At the r2SCAN-L level, GaSe [I4/mmm, tetragonal] shows a volume of the conventional unit cell of 164.9 Å³ and a number of atoms in the cell of 8.
At the r²SCAN level, ThAuGe [P-6m2, hexagonal] shows a unit cell volume of 68.76 Å³ and a number of atoms in the cell of 3.
At the r²SCAN level, Cd6HgSe3Te4 [R3m] shows a conventional cell volume (hexagonal axes, 42 atoms) of 1364 Å³.
According to PET-OMat-S (machine-learned potential), AgCu5 [Cmmm] has a unit-cell volume (12 atoms) of 153.8 Å³.
At the r2SCAN+rVV10 level, (H3O)2(N2O5)(NO3)2 [P-1, triclinic] shows a cell volume of 490.4 Å³ and a number of formula units Z of 2.
At the r2SCAN+D3 level, L21 Ni2MnIn shows a volume of the conventional unit cell (16 atoms) of 215.7 Å³ and a volume per atom of 13.48 Å³.
At the GGA-PBEsol level, In5Al2Sb7 [R3m, rhombohedral] shows a volume of the conventional unit cell (hexagonal axes) of 1390 Å³ and a number of atoms in the cell of 42.
According to HSE06+D3, Bi2TeSe3Cl8 [P1, triclinic] has a cell volume V of 449.3 Å³ and a number of formula units Z of 1.
At the r²SCAN level, Ba2Mg2WSb2O12 [P312, trigonal] shows a conventional cell volume of 290.3 Å³, a number of formula units Z of 1 and a volume per atom of 15.28 Å³.
According to HSE, NbMo5 [Cmmm, orthorhombic] has a unit-cell volume (12 atoms) of 189.0 Å³.
According to GGA-PBEsol, AgTe [F-43m] has a unit cell volume of 238.3 Å³, a number of atoms in the cell of 8 and a volume per atom of 29.79 Å³.
According to BEEF-vdW, AuHSe [P-1] has a volume of the unit cell of 137.0 Å³ and a number of formula units Z of 2.
At the r²SCAN level, CaSc4O6 [C2/m, monoclinic] shows a cell volume V of 508.2 Å³, a number of formula units Z of 4 and a volume per atom of 11.55 Å³.
At the r2SCAN+rVV10 level, Ag2AuTe5 [C2/m, monoclinic] shows a unit cell volume of 423.8 Å³, a number of formula units Z of 2 and a volume per atom of 26.49 Å³.
According to r²SCAN, VW2MnB4 [Pmm2, orthorhombic] has a cell volume (8 atoms) of 76.96 Å³.
At the r²SCAN level, ZrTi4Te4 [I4/m] shows a volume of the conventional unit cell (Z = 2) of 402.3 Å³.
At the MACE-MPA-0 (machine-learned potential) level, CoIrNiSi6 [P3m1] shows a unit-cell volume (Z = 1) of 125.9 Å³.
According to GGA-PBEsol, BP [P-6m2, hexagonal] has a unit cell volume of 20.36 Å³ and a number of formula units Z of 1.
According to PET-OMat-S (machine-learned potential), SrAgAuGe2 [I-4m2, tetragonal] has a volume of the conventional unit cell (Z = 2) of 220.8 Å³.
At the GGA-PBEsol level, K3SmAs2S8 [C2/c] shows a conventional cell volume of 1533 Å³ and a number of formula units Z of 4.
At the PET-OMAD-S (machine-learned potential) level, KInTe2 [I4/mcm, tetragonal] shows a cell volume V (Z = 4) of 532.4 Å³ and a volume per atom of 33.28 Å³.
At the GGA-PBEsol level, Fe3Co4Ni5 [Pmm2, orthorhombic] shows a unit cell volume of 126.8 Å³, a number of formula units Z of 1 and a volume per atom of 10.57 Å³.
At the LDA level, GeBiSbTe4 [I-4m2] shows a conventional cell volume of 437.1 Å³ and a number of formula units Z of 2.
According to r2SCAN+rVV10, Cs2Na2ThSe4 [C2/m, monoclinic] has a unit-cell volume of 587.5 Å³ and a number of formula units Z of 2.
At the PET-OMAD-S (machine-learned potential) level, In2Ga6As2Bi5Sb [Fmm2, orthorhombic] shows a unit cell volume of 1938 Å³, a number of atoms in the cell of 64 and a volume per atom of 30.29 Å³.
According to PBE+U, rhombohedral FeF3 has a conventional cell volume (hexagonal axes) of 341.0 Å³ and a number of formula units Z of 6.
According to r2SCAN+rVV10, Cs2HgBr3Cl [Immm] has a conventional cell volume of 523.7 Å³ and a number of atoms in the cell of 14.
At the GGA-PBEsol level, LaBiScAlO6 [I-4, tetragonal] shows a unit cell volume (20 atoms) of 235.8 Å³.
At the GGA-PBEsol level, Ti4Pd [I4/mmm, tetragonal] shows a volume of the unit cell of 159.6 Å³ and a number of formula units Z of 2.
According to MACE-MPA-0 (machine-learned potential), δ-NbN has a cell volume V of 88.15 Å³, a number of atoms in the cell of 8 and a volume per atom of 11.02 Å³.
According to GGA-PBE, RbSbF6 [Cmcm, orthorhombic] has a conventional cell volume (Z = 4) of 980.5 Å³.
According to PET-OMat-S (machine-learned potential), Fe2Mo [P63/mmc, hexagonal] has a cell volume of 145.9 Å³, a number of atoms in the cell of 12 and a volume per atom of 12.16 Å³.